crystal & space group & functional & result \\
\hline
As4HgNa4Zn3 & No. 121 & PBEsol & unit cell volume 499.3 Å³; number of formula units Z 2 \\
MnNiAs & P-62m & r2SCAN & unit cell volume 123.1 Å³; number of formula units Z 3 \\
elpasolite K2LiScF6 & Fm-3m & r2SCAN & unit cell volume 534.4 Å³; number of atoms in the cell 40 \\
LiC2HO2 & No. 2 & optB88-vdW & unit cell volume 117.8 Å³; number of atoms in the cell 12 \\
RhCdH & P4/mmm & r2SCAN & unit cell volume (3 atoms) 36.48 Å³ \\
B2MoRe & No. 38 & SOGGA11 & unit cell volume (Z = 2) 83.11 Å³; volume per atom 10.39 Å³ \\
rock-salt AlAs & Fm-3m & PBE & unit cell volume (8 atoms) 149.4 Å³ \\
C3GePb4 & No. 38 & PBEsol & unit cell volume (16 atoms) 344.9 Å³; volume per atom 21.56 Å³ \\
AgCu2Nb & No. 123 & r2SCAN & unit cell volume 58.55 Å³; number of atoms in the cell 4 \\
Cs2CuF6Sb & No. 123 & PBE+U & unit cell volume (Z = 1) 205.7 Å³; volume per atom 20.57 Å³ \\
CN3Ti2Zr2 & No. 166 & vdW-DF-cx & unit cell volume (hexagonal axes) 261.3 Å³; number of formula units Z 3 \\
In3Ir2Mg3Ru & No. 189 & r²SCAN+SOC & unit cell volume 157.6 Å³; number of atoms in the cell 9 \\